DFT results

Calculations on Cs2TiF6 (cesium hexafluorotitanate) in Fm-3m with r2SCAN yield a formation energy of -3.54 eV/atom. With r2SCAN, we obtain for Na2TeO3 (sodium tellurite) in Cm a formation energy of -1.57 eV/atom. As measured, Na2TeO3 (P21/c) has a formation enthalpy of -1.733 eV/atom. With optB88-vdW, we obtain for RuCuAl4 in I422 a formation energy of -0.32 eV/atom. Calculations on TaOsB in P-62m with PBE yield a formation energy of -0.48 eV/atom. Calculations on Ru2CuBe3 in P-3m1 (no spin) with r2SCAN yield a formation energy of -0.24 eV/atom. Calculations on BaLuF5 in P4/mmm with r2SCAN yield a formation energy of -4.30 eV/atom. Calculations on inverse spinel magnesium ferrite in Imma with r2SCAN+rVV10 yield a formation energy of -2.12 eV/atom. Experiment gives MgFe2O4 (magnesioferrite, Fd-3m) a formation enthalpy of -1440 kJ/mol (298 K). Calculations on PtBiSb in P213 with r2SCAN yield a formation energy of -0.39 eV/atom. With PBEsol, we obtain for TiAl2B4 in Immm a formation energy of -0.42 eV/atom. Calculations on Cs2AgFeCl6 (cesium silver iron chloride) in Fm-3m with r2SCAN yield a formation energy of -1.56 eV/atom. With HSE06, we obtain for CaAlGeH in P3m1 a formation energy of -0.51 eV/atom. With r2SCAN, we obtain for Pb3(PO4)2 (lead phosphate) in C2/c a formation energy of -2.07 eV/atom. Experimentally, it has a formation enthalpy of -620.3 kcal/mol (single crystal, 298 K). Calculations on Na3LaAl2P4 in P2/m with r2SCAN yield a formation energy of -0.88 eV/atom. With LDA, we obtain for ordered Mg0.25Cd0.25Zn0.5Te in Pm (remark: doubtful: it includes the strain energy of another functional's geometry) a formation energy of -0.47 eV/atom. With r2SCAN+rVV10, we obtain for Ti3S2Br6 in P-3m1 (without spin polarization) a formation energy of -1.43 eV/atom. With r2SCAN+rVV10, we obtain for Ag2HgP2 in Cmcm a formation energy of 0.00 eV/atom. Calculations on Ca3Zn4Ga7 in Immm with r2SCAN yield a formation energy of -0.38 eV/atom. Calculations on Ni3CuP8 in P-1 with r2SCAN yield a formation energy of -0.31 eV/atom. With PBE, we obtain for LaScSi in P4/nmm a formation energy of -0.61 eV/atom. Calculations on Rb2AgAuC4 in I4/mmm with r2SCAN yield a formation energy of 0.23 eV/atom. With r2SCAN+rVV10, we obtain for NiMn2P3O9F3 in P-3m1 a formation energy of -2.36 eV/atom. Calculations on ordered Cs0.75Na0.25I in Pm-3m with PBEsol yield a formation energy of -1.56 eV/atom. With r2SCAN+rVV10, we obtain for BaMnBeAs2 in P4/nmm a formation energy of -0.88 eV/atom. Calculations on K2Li3TlO4 in P-1 with r2SCAN yield a formation energy of -1.55 eV/atom.